{"formula": "SrZn2", "sg": "Cmmm", "xc": "r2SCAN+D3(BJ)", "remark": "doubtful: the cell's symmetry or starting geometry may have kept it from a lower structure", "unit cell volume (Z = 2) [Å³]": 146.2}
{"formula": "L12 GdAl3", "xc": "r2SCAN", "unit cell volume (Z = 1) [Å³]": 77.36}
{"formula": "ScAuAg2", "sg": "P4mm", "xc": "LDA", "unit cell volume [Å³]": 69.02, "number of atoms in the cell": 4, "volume per atom [Å³]": 17.25}
{"formula": "K3Ag2AuAs2", "sg": "P2/c", "xc": "r2SCAN", "unit cell volume [Å³]": 440.8, "number of formula units Z": 2, "volume per atom [Å³]": 27.55}
{"formula": "CH4N2S", "sg": "P21/c", "xc": "MACE-MPA-0+D3(BJ) (machine-learned potential)", "unit cell volume (32 atoms) [Å³]": 371.7}
{"formula": "Hf3Bi", "sg": "Pm-3n", "xc": "LDA", "unit cell volume [Å³]": 167.4, "number of formula units Z": 2}
{"formula": "Tc3H", "sg": "R-3c", "xc": "r2SCAN", "unit cell volume (hexagonal axes, Z = 6) [Å³]": 266.9}
{"formula": "LaMg4Ge3", "sg": "P4/mmm", "xc": "PBEsol", "unit cell volume [Å³]": 173.1, "number of formula units Z": 1}
{"formula": "CsCl-type LuAu", "xc": "r2SCAN", "unit cell volume (2 atoms) [Å³]": 43.17, "volume per atom [Å³]": 21.58}
{"formula": "KZnAs", "sg": "P63/mmc", "xc": "r2SCAN+rVV10", "unit cell volume (6 atoms) [Å³]": 154.1}
{"formula": "Hf2TiAlC4", "sg": "Pmmm", "xc": "PBEsol", "unit cell volume [Å³]": 89.52, "number of atoms in the cell": 8, "volume per atom [Å³]": 11.19}
{"formula": "Cu2GeO5", "sg": "P1", "xc": "r2SCAN", "unit cell volume [Å³]": 905.8, "number of atoms in the cell": 72}
{"formula": "Ge2Ga2Te5", "sg": "P-3m1", "xc": "LDA", "unit cell volume [Å³]": 226.0, "number of atoms in the cell": 9}
{"formula": "TiTaRuCu", "sg": "F-43m", "xc": "PBE", "unit cell volume (Z = 4) [Å³]": 243.7, "volume per atom [Å³]": 15.23}
{"formula": "RuCoSi2", "sg": "P4/mmm", "xc": "PET-OMat-S (machine-learned potential)", "unit cell volume (Z = 1) [Å³]": 47.06, "volume per atom [Å³]": 11.76}
{"formula": "FeIr4", "sg": "I4/m", "xc": "r2SCAN", "unit cell volume [Å³]": 138.6, "number of atoms in the cell": 10}
{"formula": "Ga3Al3Sb5As", "sg": "P3m1", "xc": "LDA", "unit cell volume (Z = 1) [Å³]": 323.6}
{"formula": "Ga3Se2S", "sg": "Cm", "xc": "PBE+D3(BJ)", "unit cell volume [Å³]": 563.8, "number of formula units Z": 4}
{"formula": "BPSe4", "sg": "I-4", "xc": "r2SCAN", "unit cell volume (12 atoms) [Å³]": 277.9, "volume per atom [Å³]": 23.16}
{"formula": "Na2MnSnS4", "sg": "I-4", "xc": "r2SCAN", "unit cell volume (Z = 2) [Å³]": 406.6}
{"formula": "Ru3Al5", "sg": "Pmm2", "xc": "PBEsol", "unit cell volume [Å³]": 112.8, "number of formula units Z": 1}
{"formula": "Ba3ZnNb32O56", "sg": "P1", "xc": "r2SCAN", "unit cell volume (Z = 1) [Å³]": 1152}
{"formula": "MoO3·2H2O", "sg": "P1", "xc": "r2SCAN+U+rVV10", "unit cell volume (Z = 1) [Å³]": 106.6}
{"formula": "KCd2InTe4", "sg": "I-42m", "xc": "r2SCAN+D3(BJ)-ATM", "unit cell volume (Z = 2) [Å³]": 610.5, "volume per atom [Å³]": 38.16}